At the PET-OMAD-S (machine-learned potential) level, ordered Hg$_{0.5}$Zn$_{0.5}$S$_{0.5}$Se$_{0.5}$ in P3m1 shows a cell volume per atom of 23.7 Å³/atom.
At the DFT-LDA level, Al1 As2 In2 P1 in I$\bar{4}$m2 shows a cell volume per atom of 24.7 Å³/atom.